Formula & Space group & Theory & Result \\
\hline
potassium mercury tantalum fluoride KHg$_{2}$TaF$_{6}$ & Fm$\bar{3}$m & DFT (r2SCAN) & unit-cell volume 839.2 Å³; number of atoms in the cell 40; volume per atom 20.98 Å³ \\
fcc Ta & - & DFT (r2SCAN) & unit-cell volume (4 atoms) 74.87 Å³ \\